Simulation summary

formula; symmetry; case; functional; remark; calculated band gap [eV]
ordered Cd₀.₂₅Zn₀.₇₅Te; Pmm2, No. 25; -; HSE06; -; 1.9
β-MoSi₂; P6₂22, No. 180; under uniaxial strain of -1% in the [112̄0] direction; WC; doubtful: the gap is so narrow that the bands may be crossed or inverted; 0.0
La(OH)Br2; P21/m; -; HSE06; -; 4.8
Pb₅Bi₁₇O₂₃(PO₄)₅; Cm, No. 8; -; r²SCAN; -; 3.0